First-principles data

At the r²SCAN+rVV10 level, KTl2SbCl6 (R3) shows an electron mass (in the ab plane) of 1.9 m_e and an electron mass (along c) of 1.0 m_e.
At the r2SCAN level, Y2MgPd2 (P4/mbm) shows an interband ε2 (0.5 eV) of 78, an interband ε2 (0.75 eV) of 51, an interband ε2 (1 eV) of 45, an interband ε2 (1.25 eV) of 27, an interband ε2 (1.5 eV) of 18 and an interband ε2 (2 eV) of 12.
At the r2SCAN level, ZrRh (Pnma) shows a bulk modulus of 167 GPa.
At the r2SCAN level, CoSi2 deposited on GaAs (110) shows an interface energy of 1.46 J/m².
At the r²SCAN shifted to the HSE06 gap level, Na2Pd(NO3)4 (P21/c) shows an onset of direct absorption at 1 per μm of 4.73 eV, a calculated onset above band gap of 0.80 eV, an onset of direct absorption at 10 per μm of 5.29 eV, a direct absorption at 589 nm of 0.00 per μm and an efficiency of an ideal solar cell 0.5 μm thick by direct absorption of 0.0 %.
At the HSE06 level, the MgCuAs(10-10) surface (P63mc) (thickness t = 7.1 Å) shows a calculated band gap of 0.56 eV.
At the r²SCAN+rVV10 with HSE06 band edges level, Si on Al's site in CuCdAlTe3 (Cm) (remark: further charges may be stable) shows a transition level above valence band (+1/-1) of 0.94 eV and a transition level below conduction band (+1/-1) of 0.57 eV.
At the r2SCAN level, LaPtAg (Cmcm) shows a mean Bader basin volume (La) of 21.0 Å³, a mean Bader basin volume (Pt) of 24.8 Å³ and a mean Bader basin volume (Ag) of 24.5 Å³.
According to r²SCAN+rVV10, GdHg3Cd12PS15 (R3m) has a volume of 25.5 Å³/atom.
At the r2SCAN level, YAg2 (Imma) shows a colour CIELAB (L*) of 84, a colour CIELAB (a*) of 4, a colour CIELAB (b*) of 12 and a colour CIELAB (C*) of 13.
According to r2SCAN, Ti8PtSn2 (C2/m) has an energy of formation of -0.40 eV/atom.
According to r²SCAN with HSE06 band edges, V_{Ti} in tetragonal perovskite BaTiO3 (optimal growth conditions for forming the defect) (remark: By its imaginary polar vibration the perfect crystal would distort at 0 K, and these numbers are for the undistorted form) has a formation energy with Fermi level in mid gap of 1.71 eV.
According to r²SCAN+rVV10, Rb2PbBr6 (Fm-3m) has an energy above hull of 32 meV/atom, a cohesive energy of 2.77 eV/atom, a density of 4.65 g/cm³ and a formation energy with spin-orbit coupling of -1.231 eV/atom.
At the r2SCAN level, CaLa2ZrSe6 (P21/c) shows a density of 5.32 g/cm³, an energy above competing phases of 42 meV/atom and a cohesive energy of 5.17 eV/atom.
At the r²SCAN with HSE06 band edges level, Al_{Mg} in Mg2GaSbN4 (Pmn21) (Δμ from equilibrium with the host's decomposition products) shows a formation energy with Fermi level at valence band top (charge +1) of -1.11 eV and a formation energy with Fermi level at valence band top (charge 0) of 1.50 eV.
According to r²SCAN + spin-orbit coupling, WMo3Se4S4 (P3m1) (remark: The undoped crystal's own electrons and holes change the coefficient by 10 μV/K or more up to 10¹⁸ per cm³ at 600 K and up to 10¹⁹ at 900 K, and the second set's often at heavier doping and lower temperature too. Those values hang on the gap, and on giving electrons and holes the same relaxation time. r2SCAN usually makes a gap too narrow. HSE06 gives these bands a gap of 0.90 eV) has a undoped conductivity over relaxation time (300 K) of 1.8e-05 ×10¹⁸ per Ω m s, a undoped conductivity over relaxation time (600 K) of 0.014 ×10¹⁸ per Ω m s and a undoped conductivity over relaxation time (900 K) of 0.16 ×10¹⁸ per Ω m s.
At the HSE06 level, Sn_{Ga} (site 4 of 4) in ordered Ga0.7Al0.3 (P-1) (1 out of 28) (remark: doubtful: it includes the strain energy of another functional's geometry) shows a substitution energy of 0.29 eV.
According to r2SCAN, HoMn2Ge2 (I4/mmm) (remark: 4f moments left out) has a log moment slope with log volume of 0.72 and a hydrostatic bulk modulus of 86.6 GPa.
According to r2SCAN, Ca3Ag (Cmcm) has a field gradient Vzz (Ag) of 3.67 ×10²¹ V/m² and a field gradient's asymmetry (Ag) of 0.32.
At the r2SCAN level, Na3Tm2ScS6 (C2/m) shows an electrons per atom (filled shells, Tm 5d) of 1.8, an electrons per atom (filled shells, Sc 3d) of 1.5, an electrons per atom (filled shells, S 3p) of 4.9 and a band centre from the valence band top (filled shells, S 3p) of -1.75 eV.
At the r²SCAN shifted to the HSE06 gap level, AcO(OH) (P21) shows a refractive index at 589 nm (at 27° from c) of 1.84, a refractive index at 589 nm (along b) of 1.87 and a refractive index at 589 nm (at 13° from a) of 1.87.
At the r2SCAN level, AlTi3O6 (P2/c) shows an energy above competing phases of 36 meV/atom and a states at Fermi level of 0.15 per eV per atom.
At the r²SCAN+rVV10 and r²SCAN level, SeS2 (C2) shows a strongest Raman line of 387 cm-1, a strongest Raman line percent of area of 49, a strongest Raman line efficiency of 7400 ×10⁻⁹ per cm per sr, a total Raman efficiency of 15000 ×10⁻⁹ per cm per sr and a mean electronic permittivity of 5.95.
According to r2SCAN, La2Ni3AgGe4 (P-4m2) has an interband ε2 (3 eV) of 11 and an interband ε2 (5 eV) of 9.2.